Simulation summary

According to r2SCAN, the Mössbauer hyperfine parameters of 99Ru in Ni14RuGa (#38) has a Ru isomer shift δ (vs. Ru metal) of -0.08 mm/s, a Ru quadrupole coupling constant of -0.16 mm/s, a V_zz at the Ru nucleus of -2.05 ×10²¹ V/m² and a η of the EFG at Ru of 0.41.
According to r2SCAN, the Mössbauer hyperfine parameters of 99Ru in Ca4RuZn (#15) has a Ru isomer shift δ (vs. Ru metal) of -0.05 mm/s, a Ru quadrupole coupling constant of -0.77 mm/s, a V_zz at the Ru nucleus of -10.0 ×10²¹ V/m² and a η of the EFG at Ru of 0.13.
According to r2SCAN, the 99Ru Mössbauer spectrum of Ca2Ni3RuSi4 (P-4m2) has a Ru isomer shift δ (vs. Ru metal) of -0.19 mm/s, a Ru quadrupole coupling constant of 0.22 mm/s, a V_zz at the Ru nucleus of 2.79 ×10²¹ V/m² and a η of the EFG at Ru of 0.00.
According to r2SCAN, the Mössbauer hyperfine parameters of 99Ru in Ru2CrAl (#123) has a Ru isomer shift δ (vs. Ru metal) of -0.21 mm/s, a Ru quadrupole coupling constant of -0.32 mm/s, a V_zz at the Ru nucleus of -4.18 ×10²¹ V/m² and a η of the EFG at Ru of 0.52.
According to r2SCAN, the Mössbauer hyperfine parameters of 99Ru in RuAu3Zn6 (#11) has a Ru isomer shift δ (vs. Ru metal) of -0.66 mm/s, a Ru quadrupole coupling constant of -0.16 mm/s, a V_zz at the Ru nucleus of -2.04 ×10²¹ V/m² and a η of the EFG at Ru of 0.36.
At the r2SCAN level, the Mössbauer hyperfine parameters of 99Ru in ZrRuAs (#62) shows a Ru isomer shift δ (vs. Ru metal) of -0.51 mm/s, a Ru quadrupole coupling constant of 0.30 mm/s, a V_zz at the Ru nucleus of 3.91 ×10²¹ V/m² and a η of the EFG at Ru of 0.19.
According to r2SCAN, the Mössbauer hyperfine parameters of 99Ru in LaMoRuP2 (#119) has a Ru isomer shift δ (vs. Ru metal) of -0.45 mm/s, a Ru quadrupole coupling constant of 0.68 mm/s, a V_zz at the Ru nucleus of 8.77 ×10²¹ V/m² and a η of the EFG at Ru of 0.00.
According to r2SCAN, the 99Ru Mössbauer spectrum of YbRuB4 (Pbam) has a Ru isomer shift δ (vs. Ru metal) of -0.18 mm/s, a Ru quadrupole coupling constant of 0.31 mm/s, a V_zz at the Ru nucleus of 4.00 ×10²¹ V/m² and a η of the EFG at Ru of 0.31.
At the r2SCAN level, the Mössbauer hyperfine parameters of 99Ru in Sc3RuAl3Ge2 (#189) shows a Ru isomer shift δ (vs. Ru metal) of -0.16 mm/s, a Ru quadrupole coupling constant of 0.09 mm/s, a V_zz at the Ru nucleus of 1.22 ×10²¹ V/m² and a η of the EFG at Ru of 0.00.
According to r2SCAN, the 99Ru Mössbauer spectrum of VRu2Pt (P4/mmm) has a Ru isomer shift δ (vs. Ru metal) of -0.05 mm/s, a Ru quadrupole coupling constant of 0.08 mm/s, a V_zz at the Ru nucleus of 1.04 ×10²¹ V/m² and a η of the EFG at Ru of 0.90.
According to r2SCAN, the Mössbauer hyperfine parameters of 99Ru in Ta4Nb4Ru (#139) has a Ru isomer shift δ (vs. Ru metal) of -0.01 mm/s, a Ru quadrupole coupling constant of 0.62 mm/s, a V_zz at the Ru nucleus of 7.96 ×10²¹ V/m² and a η of the EFG at Ru of 0.00.
At the r2SCAN level, the Mössbauer hyperfine parameters of 99Ru in NiRuIr2 (#47) shows a Ru isomer shift δ (vs. Ru metal) of -0.09 mm/s, a Ru quadrupole coupling constant of -0.04 mm/s, a V_zz at the Ru nucleus of -0.53 ×10²¹ V/m² and a η of the EFG at Ru of 0.21.